Computed values

r2SCAN+rVV10 predicts that PdGeTe4 (P2/m) has a field gradient Vzz (Ge) of -2.43 ×10²¹ V/m², a field gradient's asymmetry (Ge) of 0.78, a quadrupole coupling size (Ge) of 11.5 MHz and a highest NQR line (Ge) of 1.82 MHz.

r2SCAN+rVV10 gives K2CaYbBi2 (P-4m2) a field gradient Vzz (K) of -0.182 ×10²¹ V/m², a field gradient's asymmetry (K) of 0.50, a quadrupole coupling size (K) of 0.265 MHz, a highest NQR line (K) of 0.138 MHz, a field gradient Vzz (Ca) of 1.17 ×10²¹ V/m² and a field gradient's asymmetry (Ca) of 0.00.

DFT-r2SCAN predicts that Ti2NiPdCu2Al2 (P-4m2) has a field gradient Vzz (Ti) of -0.26 ×10²¹ V/m², a field gradient's asymmetry (Ti) of 0.52, a quadrupole coupling size (Ti) of 1.58 MHz, a highest NQR line (Ti) of 0.330 MHz, a field gradient Vzz (Ni) of 0.24 ×10²¹ V/m² and a field gradient's asymmetry (Ni) of 0.00.

DFT-r2SCAN predicts that Mg2NbBO6 (Pnma) has a field gradient Vzz (Mg) of -0.65 ×10²¹ V/m², a field gradient's asymmetry (Mg) of 0.80, a quadrupole coupling size (Mg) of 3.13 MHz, a highest NQR line (Mg) of 0.855 MHz, a field gradient Vzz (Nb) of 9.83 ×10²¹ V/m² and a field gradient's asymmetry (Nb) of 0.71.

DFT-r2SCAN gives Ba2PtAu3Ga4 (P-4m2) a field gradient Vzz (Ba) of 0.16 ×10²¹ V/m², a quadrupole coupling size (Ba) of 0.931 MHz and a highest NQR line (Ba) of 0.465 MHz.

DFT-r2SCAN gives Ni2PdSb (Pmmn) a field gradient Vzz (Ni) of -0.68 ×10²¹ V/m², a field gradient's asymmetry (Ni) of 0.17, a quadrupole coupling size (Ni) of 2.66 MHz, a highest NQR line (Ni) of 1.34 MHz, a field gradient Vzz (Pd) of -1.51 ×10²¹ V/m² and a field gradient's asymmetry (Pd) of 0.38.

DFT-r2SCAN predicts that BaCaLa2In4 (R-3m) has a field gradient Vzz (Ba) of -1.17 ×10²¹ V/m², a field gradient's asymmetry (Ba) of 0.00, a quadrupole coupling size (Ba) of 6.67 MHz, a highest NQR line (Ba) of 3.33 MHz, a field gradient Vzz (Ca) of 0.11 ×10²¹ V/m² and a field gradient's asymmetry (Ca) of 0.00.

DFT-r2SCAN predicts that ordered UGa1.5Al0.5 (P63/mmc) has a field gradient Vzz (Ga) of 7.40 ×10²¹ V/m², a field gradient's asymmetry (Ga) of 0.04, a quadrupole coupling size (Ga) of 30.6 MHz, a highest NQR line (Ga) of 15.3 MHz, a field gradient Vzz (Al) of 1.10 ×10²¹ V/m² and a field gradient's asymmetry (Al) of 0.00.

DFT-r2SCAN gives ZrIr2Pd (P4/mmm) a field gradient Vzz (Zr) of -2.62 ×10²¹ V/m², a field gradient's asymmetry (Zr) of 0.00, a quadrupole coupling size (Zr) of 11.2 MHz, a highest NQR line (Zr) of 3.35 MHz, a field gradient Vzz (Pd) of -2.53 ×10²¹ V/m² and a field gradient's asymmetry (Pd) of 0.00.

DFT-r2SCAN gives CaNb2Ga4 (I4/mmm) a field gradient Vzz (Ca) of 2.64 ×10²¹ V/m², a field gradient's asymmetry (Ca) of 0.00, a quadrupole coupling size (Ca) of 2.60 MHz, a highest NQR line (Ca) of 0.558 MHz, a field gradient Vzz (Nb) of -9.75 ×10²¹ V/m² and a field gradient's asymmetry (Nb) of 0.00.

DFT-r2SCAN predicts that Mg3MnS4 (P2/c) has a field gradient Vzz (Mn) of 0.046 ×10²¹ V/m², a field gradient's asymmetry (Mn) of 0.10, a quadrupole coupling size (Mn) of 0.369 MHz and a highest NQR line (Mn) of 0.111 MHz.

r2SCAN+rVV10 predicts that Cs2TlPbBr6 (P21/c) has a field gradient Vzz (Cs) of 2.80 ×10²¹ V/m², a field gradient's asymmetry (Cs) of 0.19, a quadrupole coupling size (Cs) of 0.232 MHz, a highest NQR line (Cs) of 0.050 MHz, a field gradient Vzz (Tl) of 1.59 ×10²¹ V/m² and a field gradient's asymmetry (Tl) of 0.48.

r2SCAN+U+rVV10 gives Ra2NiCl6 (Fm-3m) a field gradient Vzz (Ra) of 0.006 ×10²¹ V/m², a field gradient Vzz (Ni) of -0.038 ×10²¹ V/m², a field gradient's asymmetry (Ni) of 0.00, a quadrupole coupling size (Ni) of 0.150 MHz, a highest NQR line (Ni) of 0.075 MHz and a field gradient Vzz (Cl) of 3.07 ×10²¹ V/m².

r2SCAN+rVV10 gives CsEuS2 (R-3m) a field gradient Vzz (Cs) of -15.5 ×10²¹ V/m², a field gradient's asymmetry (Cs) of 0.00, a quadrupole coupling size (Cs) of 1.29 MHz, a highest NQR line (Cs) of 0.276 MHz, a field gradient Vzz (S) of 1.54 ×10²¹ V/m² and a field gradient's asymmetry (S) of 0.00.

DFT-r2SCAN predicts that Ba4Pd3Si (Pmm2) has a field gradient Vzz (Si) of 1.44 ×10²¹ V/m² and a field gradient's asymmetry (Si) of 0.24.

DFT-r2SCAN predicts that Sr3Pd4Ga2 (C2/m) has a field gradient Vzz (Ga) of 8.27 ×10²¹ V/m², a field gradient's asymmetry (Ga) of 0.19, a quadrupole coupling size (Ga) of 34.2 MHz and a highest NQR line (Ga) of 17.2 MHz.

DFT-r2SCAN predicts that LaCu2Al2 (I4/mmm) has a field gradient Vzz (La) of 2.58 ×10²¹ V/m², a field gradient's asymmetry (La) of 0.00, a quadrupole coupling size (La) of 12.9 MHz, a highest NQR line (La) of 2.76 MHz, a field gradient Vzz (Cu) of 0.04 ×10²¹ V/m² and a field gradient's asymmetry (Cu) of 0.00.

r2SCAN+rVV10 gives anti-K2NiF4-type Ca4Sb2O a field gradient Vzz (Sb) of -2.96 ×10²¹ V/m², a field gradient's asymmetry (Sb) of 0.00, a quadrupole coupling size (Sb) of 38.9 MHz, a highest NQR line (Sb) of 11.7 MHz, a field gradient Vzz (O) of 3.22 ×10²¹ V/m² and a field gradient's asymmetry (O) of 0.00.

r2SCAN+U predicts that La4CuZnRh2O12 (P-1) has a field gradient Vzz (Cu) of -18.9 ×10²¹ V/m², a field gradient's asymmetry (Cu) of 0.55, a quadrupole coupling size (Cu) of 101 MHz, a highest NQR line (Cu) of 52.8 MHz, a field gradient Vzz (Zn) of -2.69 ×10²¹ V/m² and a field gradient's asymmetry (Zn) of 0.94.

r2SCAN+rVV10 gives K3GaTe3 (P21/c) a field gradient Vzz (Ga) of 4.05 ×10²¹ V/m², a field gradient's asymmetry (Ga) of 0.59, a quadrupole coupling size (Ga) of 16.8 MHz and a highest NQR line (Ga) of 8.85 MHz.

DFT-r2SCAN gives La3Cu2Ag (P4/mmm) a field gradient Vzz (Cu) of 0.15 ×10²¹ V/m², a field gradient's asymmetry (Cu) of 0.00, a quadrupole coupling size (Cu) of 0.818 MHz, a highest NQR line (Cu) of 0.409 MHz, a field gradient Vzz (Ag) of -0.57 ×10²¹ V/m² and a field gradient's asymmetry (Ag) of 0.00.

r2SCAN+U+rVV10 gives Cs2LiNiI6 (P-3m1) a field gradient Vzz (Cs) of 3.68 ×10²¹ V/m², a field gradient's asymmetry (Cs) of 0.00, a quadrupole coupling size (Cs) of 0.305 MHz, a highest NQR line (Cs) of 0.065 MHz, a field gradient Vzz (Li) of 0.01 ×10²¹ V/m² and a field gradient Vzz (Ni) of 0.07 ×10²¹ V/m².

r2SCAN+rVV10 predicts that KScGeCl6 (P-31c) has a field gradient Vzz (K) of -0.33 ×10²¹ V/m², a field gradient's asymmetry (K) of 0.00, a quadrupole coupling size (K) of 0.485 MHz, a highest NQR line (K) of 0.243 MHz, a field gradient Vzz (Sc) of -0.08 ×10²¹ V/m² and a field gradient's asymmetry (Sc) of 0.00.

DFT-r2SCAN predicts that Ti2CoNiPt2Al2 (P-4m2) has a field gradient Vzz (Ti) of 0.37 ×10²¹ V/m², a quadrupole coupling size (Ti) of 2.21 MHz and a highest NQR line (Ti) of 0.474 MHz.

DFT-r2SCAN predicts that BaCaPdSi3 (Fmmm) has a field gradient Vzz (Ba) of -7.61 ×10²¹ V/m², a field gradient's asymmetry (Ba) of 0.18, a quadrupole coupling size (Ba) of 43.4 MHz, a highest NQR line (Ba) of 21.8 MHz, a field gradient Vzz (Ca) of -0.95 ×10²¹ V/m² and a field gradient's asymmetry (Ca) of 0.60.

DFT-r2SCAN predicts that ScTiIrGa (P4mm) has a field gradient Vzz (Sc) of -1.16 ×10²¹ V/m², a field gradient's asymmetry (Sc) of 0.00, a quadrupole coupling size (Sc) of 6.14 MHz, a highest NQR line (Sc) of 1.32 MHz, a field gradient Vzz (Ti) of 1.58 ×10²¹ V/m² and a field gradient's asymmetry (Ti) of 0.00.

r2SCAN+rVV10 gives Pb3SnTe4 (P4/mmm) a field gradient Vzz (Sn) of -0.25 ×10²¹ V/m² and a field gradient's asymmetry (Sn) of 0.00.

DFT-r2SCAN predicts that ScMg2 (I4/mmm) has a field gradient Vzz (Sc) of -0.80 ×10²¹ V/m², a field gradient's asymmetry (Sc) of 0.00, a quadrupole coupling size (Sc) of 4.28 MHz, a highest NQR line (Sc) of 0.917 MHz, a field gradient Vzz (Mg) of -0.23 ×10²¹ V/m² and a field gradient's asymmetry (Mg) of 0.00.

DFT-r2SCAN gives MgHfIr2 (P4/mmm) a field gradient Vzz (Mg) of 0.09 ×10²¹ V/m², a field gradient's asymmetry (Mg) of 0.00, a quadrupole coupling size (Mg) of 0.410 MHz, a highest NQR line (Mg) of 0.123 MHz and a field gradient's asymmetry (Hf) of 0.00.

r2SCAN+U gives CaCrO(AsO4) (C2/c) a field gradient Vzz (Ca) of 5.53 ×10²¹ V/m², a field gradient's asymmetry (Ca) of 0.75, a quadrupole coupling size (Ca) of 5.45 MHz, a highest NQR line (Ca) of 1.10 MHz, a field gradient Vzz (Cr) of -14.1 ×10²¹ V/m² and a field gradient's asymmetry (Cr) of 0.01.

DFT-r2SCAN gives Sr2Pd3Zn6 (P-62m) a field gradient Vzz (Sr) of -0.65 ×10²¹ V/m², a field gradient's asymmetry (Sr) of 0.00, a quadrupole coupling size (Sr) of 4.81 MHz, a highest NQR line (Sr) of 0.801 MHz, a field gradient Vzz (Pd) of -6.73 ×10²¹ V/m² and a field gradient's asymmetry (Pd) of 0.27.

DFT-r2SCAN predicts that HfNb2Pd (P4mm) has a field gradient Vzz (Hf) of 5.16 ×10²¹ V/m², a field gradient's asymmetry (Hf) of 0.00, a quadrupole coupling size (Hf) of 420 MHz, a highest NQR line (Hf) of 90.1 MHz, a field gradient Vzz (Pd) of -9.13 ×10²¹ V/m² and a field gradient's asymmetry (Pd) of 0.00.